DFT results

Q: What does r²SCAN give for AlNiPt<sub>2</sub> (space group Cmmm, #65)?
A: The unscreened free-electron (Drude) plasma energy is 5.24 eV, the minimum unscreened plasma energy over polarizations is 4.59 eV, the lowest bulk plasmon energy is 16.54 eV, the −ε<sub>1</sub>/ε<sub>2</sub> at 633 nm is 0.14, the percentage of solar radiation absorbed by an opaque slab is 39 % and the daylight transmission at 10 nm thickness is 21 %.

Task: estimate the r²SCAN result for GaAu<sub>3</sub>Mg (space group Pmmn, #59).
Answer: unscreened free-electron (Drude) plasma energy 6.71 eV, minimum unscreened plasma energy over polarizations 5.95 eV, lowest bulk plasmon energy 11.92 eV, −ε<sub>1</sub>/ε<sub>2</sub> at 633 nm 0.66, percentage of solar radiation absorbed by an opaque slab 26 % and daylight transmission at 10 nm thickness 28 %

Task: estimate the r²SCAN result for AlInMg<sub>2</sub> (space group I4/mmm, #139).
Answer: unscreened free-electron (Drude) plasma energy 9.26 eV, minimum unscreened plasma energy over polarizations 8.57 eV, lowest bulk plasmon energy 12.30 eV, −ε<sub>1</sub>/ε<sub>2</sub> at 633 nm 0.92, percentage of solar radiation absorbed by an opaque slab 18 % and daylight transmission at 10 nm thickness 10 %

Q: What does r²SCAN give for GaIrFeNb (space group F-43m, #216)?
A: The unscreened free-electron (Drude) plasma energy is 2.76 eV, the lowest bulk plasmon energy is 16.38 eV, the percentage of solar radiation absorbed by an opaque slab is 47 %, the daylight transmission at 10 nm thickness is 20 % and the average interband ε₂ between 800 and 2500 nm is 29.

Q: What does r²SCAN give for Sc<sub>4</sub>SiAsS<sub>2</sub> (space group P2/m, #10)?
A: The unscreened free-electron (Drude) plasma energy is 3.94 eV, the minimum unscreened plasma energy over polarizations is 3.88 eV, the lowest bulk plasmon energy is 18.03 eV, the percentage of solar radiation absorbed by an opaque slab is 58 %, the daylight transmission at 10 nm thickness is 37 % and the spectral extent of optical hyperbolicity is 0.00 eV.

Q: What does r²SCAN give for HoFeSi (space group P4/nmm)?
A: The unscreened free-electron (Drude) plasma energy is 2.77 eV, the minimum unscreened plasma energy over polarizations is 1.81 eV, the lowest bulk plasmon energy is 16.32 eV, the percentage of solar radiation absorbed by an opaque slab is 50 %, the daylight transmission at 10 nm thickness is 36 % and the spectral extent of optical hyperbolicity is 0.00 eV.

Q: What does r²SCAN give for antiperovskite Mn3NiN (space group Pm-3m)?
A: The unscreened free-electron (Drude) plasma energy is 3.03 eV, the lowest bulk plasmon energy is 12.41 eV, the percentage of solar radiation absorbed by an opaque slab is 47 %, the daylight transmission at 10 nm thickness is 24 % and the average interband ε₂ between 800 and 2500 nm is 28.

Task: estimate the r²SCAN result for dichromium carbide (Cr<sub>2</sub>C) (space group P-3m1, #164).
Answer: unscreened free-electron (Drude) plasma energy 3.90 eV, lowest bulk plasmon energy 12.33 eV, percentage of solar radiation absorbed by an opaque slab 41 %, daylight transmission at 10 nm thickness 14 % and average interband ε₂ between 800 and 2500 nm 33